{"formula": "InNaSTe", "sg": "No. 9", "xc": "r2SCAN meta-GGA", "lowest optical phonon at the zone centre (negative if imaginary) [cm⁻¹]": 43.67, "mean electronic relative permittivity": 5.070, "long-wavelength refractive index (mean over directions)": 2.252}
{"formula": "NiPdSi2", "sg": "No. 11", "xc": "r2SCAN meta-GGA", "nearest neighbours (Ni–Si) [Å]": 2.27, "nearest neighbours (Pd–Si) [Å]": 2.43}